First-principles data

Calculations on ScIn2VO6 [R3, rhombohedral] (temperature: 600 K) with r²SCAN+U yield a κ_L of 3.3 W m⁻¹ K⁻¹, a κ_L (isotopically pure) of 3.3 W m⁻¹ K⁻¹, a lattice contribution to the thermal conductivity with 100 nm grains of 2.7 W m⁻¹ K⁻¹, a lattice heat diffusivity of 1.0 mm²/s, a C_V of 3.29 MJ/(m³ K) and an anharmonic phonon linewidth as a percentage of phonon frequency (weighted by heat capacity) of 5.9.

Calculations on BiMnInO6 [P-31c] (at 300 K) with r²SCAN+U yield a cubic anharmonic force as a percentage of the harmonic force at classical thermal displacements of 14, a % of heat-carrying phonon scattering from 4ph processes of 3 and a percentage of lattice thermal conductivity from wave-like tunnelling of 3.

With DFT-r2SCAN, we obtain for Ta14NbRu [Cmmm, orthorhombic] a width of the hyperbolic region of 0.00 eV and an average interband ε₂ between 800 and 2500 nm of 33.

Calculations on Pt8Ge2B [C2/m] with DFT-r2SCAN yield a bare Drude plasma energy of 3.58 eV, a minimum unscreened ħω_p over polarizations of 3.20 eV, a plasmonic quality factor −ε_1/ε_2 at 633 nm of 0.15, a solar-weighted absorptance of an optically thick sample of 39 %, a luminous transmittance T_lum for a 10 nm thin film of 23 % and a width of the hyperbolic region of 0.00 eV.

Calculations on MgLu3Rh3Cu2 [Amm2, orthorhombic] (under biaxial strain of +1.6% in the (001) plane, other dimensions fixed) with PET-OMat-S (machine-learned potential) yield a strain-induced change in total energy of 6.293 meV per atom and an average in-plane normal stress (+ tensile, − compressive) of 3.329 GPa.

Calculations on BaMg2P2 [Fddd, orthorhombic] with r²SCAN+rVV10 yield a hole effective mass along the a axis of 0.40 m₀, a hole effective mass along [001] of 0.45 m₀ and a m_h* (∥ b) of 2.1 m₀.

Calculations on CuSnGeO5 [C2/c] with DFT-r2SCAN yield a ⟨d_NN⟩ (Cu site, 5-fold coordination) of 2.304 Å.

With DFT-HSE06, we obtain for Hg2InF8 [C2/m] a calculated E_gap of 0.82 eV.

Calculations on a (100) slab of HfTi2O [Cmmm, orthorhombic] (9.2-Å-thick slab) with DFT-r2SCAN yield an electronic DOS in a window of about ±0.2 eV centered on the Fermi energy of 0.769 states/eV per atom.

With HSE06 with spin–orbit coupling, we obtain for ScSbS3 [P21/m] a σ/τ at zero doping and T = 600 K of 1.5e-05 ×10¹⁸ per Ω m s and a σ/τ at zero doping and T = 900 K of 0.0018 ×10¹⁸ per Ω m s.

With DFT-r2SCAN, we obtain for Mo2Pd6Ag [P-6m2, hexagonal] an average QTAIM atomic volume of Mo of 13.8 Å3, an average QTAIM atomic volume of Pd of 15.9 Å3 and an average QTAIM atomic volume of Ag of 15.4 Å3.

With DFT-r2SCAN, we obtain for Sr2Cu2TeSeF2 [P4mm, tetragonal] (remark: without LO-TO splitting) a top zone-centre optical mode of 289 cm^-1.

Calculations on Sc2NiGa [Fm-3m, cubic] with DFT-r2SCAN yield a bare Drude plasma energy of 3.11 eV, a lowest plasmon frequency of 13.86 eV, a solar-weighted absorptance of an optically thick sample of 48 %, a luminous transmittance T_lum for a 10 nm thin film of 32 % and an average interband ε₂ between 800 and 2500 nm of 32.

Calculations on Ba4IrAg [C2/c, monoclinic] with DFT-r2SCAN yield a nearest-neighbour bond length d(Ba–Ir) of 2.93 Å and a nearest-neighbour bond length d(Ba–Ag) of 3.48 Å.

With DFT-r2SCAN, we obtain for Ca2MgPd [P4/mmm, tetragonal] a mean atomic volume of 26.3 Å³ per atom.

Calculations on BaPd(SeO3)2 [C2/c, monoclinic] with DFT-r2SCAN yield an α_e of 8.88, a hole Fröhlich parameter α_h of 4.55, a stabilisation energy of the hole polaron of 172 meV, a polaron-renormalised hole mass of 7.2 m₀ and an average longitudinal optical (LO) phonon energy of 35 meV.